Computed values

formula	symmetry	case	theory	remark	result
GaInTe	No. 156	-	r2SCAN+rVV10	-	average Bader charge of In 0.44 e; average Bader charge of Ga 0.22 e; average Bader charge of Te -0.66 e
In5Mn2Hf4	No. 10	-	DFT-r2SCAN	-	unscreened plasma frequency 3.27 eV; rms band velocity at the Fermi level 4.29 ×10⁵ m/s; ρ0 × λ 21.6 ×10⁻¹⁶ Ω m²; minimum plasma frequency 2.21 eV; largest principal value of ωp 4.59 eV; ρλ product along the best axis 12.0 ×10⁻¹⁶ Ω m²
In3ScY2Se6	No. 12	holes	r2SCAN + SOC	The undoped crystal's own electrons and holes change the coefficient by 10 μV/K or more up to 10¹⁸ per cm³ at 900 K, and the second set's often at heavier doping and lower temperature too. Those values hang on the gap, and on giving electrons and holes the same relaxation time. r2SCAN usually makes a gap too narrow. HSE06 gives these bands a gap of 0.95 eV	Seebeck coefficient at 300 K and a carrier concentration of 1e+18 cm⁻³ 318 μV K⁻¹; Seebeck coefficient at 300 K and a carrier concentration of 1e+19 cm⁻³ 140 μV K⁻¹; Seebeck coefficient at 300 K and a carrier concentration of 1e+20 cm⁻³ 39 μV K⁻¹
PtAgTeO6	No. 15	at 600 K	DFT-r2SCAN	-	50% thermal conductivity accumulation frequency 66 cm⁻¹; 90% thermal conductivity accumulation frequency 163 cm⁻¹
Ba2SrAg3Bi4	P-4m2	-	r2SCAN+rVV10	-	G 17.3 GPa; Young's modulus of elasticity 45.9 GPa; Poisson's ratio σ 0.33; ρ_calc 7.98 g/cc; bulk modulus B 44.3 GPa; A^U 0.04
MgHg2F6	P42/mnm	-	DFT-r2SCAN	-	E_form -2.3 eV atom⁻¹
La4Ni3Zn	Pmm2	-	DFT-r2SCAN	-	second-order elastic constant C44 7.9 GPa; second-order elastic constant C55 6.2 GPa; second-order elastic constant C66 11.7 GPa
PtRhFeV	No. 47	+1% uniaxial strain along [001], other dimensions held	DFT-PBEsol	doubtful; without LO-TO splitting	highest phonon wavenumber at q = 0 (without LO–TO splitting) 226 cm⁻¹